Q: What does r²SCAN give for Zr6In2N (space group Fm-3m)?
A: The Bader volume averaged over Zr sites is 18.5 Å^3, the Bader volume averaged over In sites is 29.5 Å^3 and the Bader volume averaged over N sites is 12.5 Å^3.

Q: What does r²SCAN give for Ba2Pd4CuSn3 (space group No. 115)?
A: The Bader volume averaged over Ba sites is 25.9 Å^3, the Bader volume averaged over Pd sites is 23.7 Å^3, the Bader volume averaged over Cu sites is 17.3 Å^3 and the Bader volume averaged over Sn sites is 23.7 Å^3.

Task: estimate the r²SCAN result for Fe7Co (space group No. 10).
Answer: Bader volume averaged over Fe sites 11.5 Å^3 and Bader volume averaged over Co sites 11.9 Å^3

Q: What does r2SCAN+U give for Sr12Ti8O27 (space group No. 2)?
A: The Bader volume averaged over Sr sites is 16.3 Å^3, the Bader volume averaged over Ti sites is 7.1 Å^3 and the Bader volume averaged over O sites is 13.9 Å^3.

Task: estimate the r²SCAN result for Li8Sb2Te (space group No. 71).
Answer: Bader volume averaged over Li sites 4.0 Å^3, Bader volume averaged over Sb sites 60.7 Å^3 and Bader volume averaged over Te sites 57.7 Å^3

Task: estimate the r2SCAN+rVV10 result for C4H9NO2 (space group No. 15).
Answer: Bader volume averaged over C sites 7.6 Å^3, Bader volume averaged over H sites 5.3 Å^3, Bader volume averaged over O sites 16.7 Å^3 and Bader volume averaged over N sites 12.9 Å^3

Task: estimate the r²SCAN result for Cs2SeOF4 (space group No. 63).
Answer: Bader volume averaged over Cs sites 34.3 Å^3, Bader volume averaged over Se sites 13.7 Å^3, Bader volume averaged over O sites 17.3 Å^3 and Bader volume averaged over F sites 16.3 Å^3

Task: estimate the r²SCAN result for La8RhAl2 (space group No. 71).
Answer: Bader volume averaged over La sites 28.6 Å^3, Bader volume averaged over Rh sites 32.3 Å^3 and Bader volume averaged over Al sites 34.4 Å^3

Q: What does r²SCAN give for GdPdPtIn (space group No. 186)?
A: The Bader volume averaged over Gd sites is 17.1 Å^3, the Bader volume averaged over Pd sites is 20.9 Å^3, the Bader volume averaged over Pt sites is 24.7 Å^3 and the Bader volume averaged over In sites is 19.3 Å^3.

Q: What does r²SCAN give for ZrPd3Zn2 (space group No. 164)?
A: The Bader volume averaged over Zr sites is 12.8 Å^3, the Bader volume averaged over Pd sites is 18.5 Å^3 and the Bader volume averaged over Zn sites is 12.4 Å^3.

Task: estimate the r²SCAN result for MnCm6Si2S14 (space group P3).
Answer: Bader volume averaged over Mn sites 11.1 Å^3, mean atomic basin volume of curium from Bader analysis 19.2 Å^3, Bader volume averaged over Si sites 5.4 Å^3 and Bader volume averaged over S sites 25.9 Å^3

Task: estimate the r²SCAN result for ScZr3Pd12 (space group P4/mmm).
Answer: Bader volume averaged over Sc sites 10.0 Å^3, Bader volume averaged over Zr sites 12.4 Å^3 and Bader volume averaged over Pd sites 17.2 Å^3

Q: What does r2SCAN+rVV10 give for C3H6IN3S2 (space group C2/c)?
A: The Bader volume averaged over C sites is 7.3 Å^3, the Bader volume averaged over H sites is 4.1 Å^3, the Bader volume averaged over N sites is 16.4 Å^3, the Bader volume averaged over S sites is 24.3 Å^3 and the Bader volume averaged over I sites is 54.5 Å^3.

Task: estimate the r²SCAN result for La2Ir4GaAs3 (space group No. 115).
Answer: Bader volume averaged over La sites 20.0 Å^3, Bader volume averaged over Ir sites 21.0 Å^3, Bader volume averaged over Ga sites 12.8 Å^3 and Bader volume averaged over As sites 16.4 Å^3

Q: What does r²SCAN give for La15Ge9O (space group No. 186)?
A: The Bader volume averaged over La sites is 26.5 Å^3, the Bader volume averaged over Ge sites is 35.0 Å^3 and the Bader volume averaged over O sites is 13.9 Å^3.

Q: What does r²SCAN give for La3Ni4Ge4 (space group No. 71)?
A: The Bader volume averaged over La sites is 21.6 Å^3, the Bader volume averaged over Ni sites is 16.2 Å^3 and the Bader volume averaged over Ge sites is 20.8 Å^3.